r²SCAN run on tetragonal Mn₂Pt intermetallic (space group P4/mmm) finished: unit cell volume (Z = 4) = 175.9 Å³, volume per atom = 14.66 Å³
OFR2 run on Sr2Ag (space group Pnnm) finished: unit cell volume = 252.4 Å³, number of atoms in the cell = 6
r2SCAN+rVV10 run on Au2Cl3 (space group Fdd2) finished: volume of the conventional unit cell = 958.8 Å³, number of atoms in the cell = 40
PET-OMat-S (machine-learned potential) run on tetragonal NbV₃Au₄ intermetallic (space group I4/mmm) finished: unit cell volume (16 atoms) = 259.8 Å³